Calculations on trigonal yttrium scandium gold germanide (YScAu2Ge2) in #156 with r2SCAN yield a calculated band gap of 0.0 eV.
Calculations on rhombohedral lead mercury telluride (Pb3Hg2Te5) in #166 with LDA yield a calculated band gap of 0.0 eV.
Calculations on rhombohedral Hf4CN in #166 with r2SCAN yield a calculated band gap of 0.0 eV.
With HSE06, we obtain for rhombohedral Li2Ba2TeO6 in #166 a calculated band gap of 4.7 eV.
Calculations on trigonal calcium gadolinium oxide (Ca2GdO3) in #164 with HSE06 yield a calculated band gap of 0.0 eV.
With HSE06, we obtain for tetragonal silver copper titanium sulfide (AgCu2TiS4) in #121 a calculated band gap of 0.0 eV.
Calculations on orthorhombic manganese iron cobalt boride (MnFeCo6B4) in #38 with PBEsol yield a calculated band gap of 0.0 eV.
Calculations on tetragonal intermetallic Sc2Pt9Bi in #123 with r2SCAN yield a calculated band gap of 0.0 eV.
Calculations on rhombohedral indium gallium phosphide (In2Ga5P7) in #160 with PBE0 yield a calculated band gap of 2.5 eV.
With HSE06, we obtain for Ni2VSe4 in P-42m a calculated band gap of 0.0 eV.
With HSE06, we obtain for monoclinic C13H13N3O4 in #7 a calculated band gap of 2.8 eV.
With OFR2, we obtain for NbMo3CN3 in P3m1 a calculated band gap of 0.0 eV.